Ti-Ni-Zn compound TiNi₆Zn₅ [P2/m], (001)-oriented surface, spin-restricted by r²SCAN => workfunction 4.82 eV
TmIr2 [Fd-3m], (111) surface, ending in Ir over Tm by r²SCAN => workfunction 3.52 eV
silver palladium rhodium oxide (AgPdRhO₄) [Imma], (110)-oriented surface, half a layer of Ag termination above 2 O by r²SCAN => workfunction 5.08 eV
Sc3ZnO [Pm-3m], (111) surface, ending in half a plane of O over Sc3Zn by r²SCAN => workfunction 4.14 eV
Ti-Mn-Fe compound Ti₅Mn₄Fe [P4/mmm], (001)-oriented surface, Mn termination above Ti, Mn, Ti and Fe by r²SCAN => workfunction 3.64 eV
Sc-Mg-Pd-Ga compound ScMgPd₂Ga₂ [P-3m1], (0001)-oriented surface, half a layer of Mg termination above PdGa by r²SCAN => workfunction 3.28 eV
Y-Pt compound Y₂Pt [Pnma], (010)-oriented surface, Y₂Pt termination above Y₂Pt by r²SCAN => workfunction 3.14 eV
Si7C [P-43m], (110) surface, ending in half a plane of Si over Si by r²SCAN => workfunction 4.84 eV
iridium palladium silicide (Ir₂PdSi₂) [P4/mbm], (100)-oriented surface, 7.0 Å thick film by r²SCAN => workfunction 5.03 eV
La-Pd-Zn-In compound La₃Pd₂ZnIn₃ [P-62m], (11-21)-oriented surface, 2 Pd termination above 2 La by r²SCAN => workfunction 3.25 eV
tetragonal Mo₂B (001) [I4/mcm], B termination above 2 Mo by r²SCAN => workfunction 5.06 eV
B1 ScS (111), S termination above Sc by r²SCAN => workfunction 5.31 eV
W-Co compound WCo₇ [P-6m2], (10-10)-oriented surface, 2 Co termination above WCo by r²SCAN => workfunction 4.98 eV
Ru-Pt compound Ru₃Pt₅ [P4/mmm], (110)-oriented surface, 9.6 Å thick film by DFT-LDA => workfunction 5.60 eV
praseodymium gold antimonide (PrAuSb₂) [P4/nmm], (112)-oriented surface, Sb termination above Pr₂Au₂Sb₂ by r2SCAN+rVV10 => workfunction 4.31 eV
iridium boride (Ir₂B₃) [P6₃/mmc], (0001)-oriented surface, half a layer of B termination above Ir by r²SCAN => workfunction 5.58 eV